Simulation summary

AsFeK (P4/nmm, tetragonal) by SCAN+rVV10 (remark: other calculations of this phase find no net moment) → net moment per formula unit 1.88 μB
Cu2MnTe4Zr (Fmm2, orthorhombic) by HSE → net moment per formula unit 0.00 μB
LiSmCu2P2 (P-3m1) by BEEF-vdW (remark: other calculations of this phase find no net moment) → net moment per formula unit 5.33 μB
Ag2BaS3SeSi (Cm, monoclinic) by r²SCAN+rVV10 → net moment per formula unit 0.00 μB
Lu3Pd3SbAs2 (P-62m) by GGA-PBEsol → net moment per formula unit 0.00 μB
CHfLuN (R3m, rhombohedral) by r²SCAN → net moment per formula unit 0.00 μB
Cs2F6FeNa (Fm-3m, cubic) by HSE (remark: other calculations of this phase find no net moment) → net moment per formula unit 5.0 μB
L12 MnNi3 by RPBE → net moment per formula unit 4.92 μB
AsRuTe (P2_1/c, monoclinic) by HSE → net moment per formula unit 0.00 μB
Cs3F4Fe3O4 (P-4, tetragonal) by r²SCAN+rVV10 (remark: the magnetic order is undecided) → net moment per formula unit 5.00 μB
Co5Cu2 (C2/m, monoclinic) by GGA-PBEsol (remark: another spin order may be lower) → net moment per formula unit 7.89 μB
CoFe2Ni3 (P4/mmm, tetragonal) by r²SCAN → net moment per formula unit 9.7 μB
CoNb4P (P4/mcc, tetragonal) by r²SCAN → net moment per formula unit 0.00 μB
CoSSe (P2_13, cubic) by GGA-PBE → net moment per formula unit 0.92 μB
Bi2CuSb2 (R-3m, rhombohedral) by r²SCAN+D4 → net moment per formula unit 0.00 μB
Ba2Cu6O13Sr2Y2 (Fmm2, orthorhombic) by r²SCAN → net moment per formula unit 0.00 μB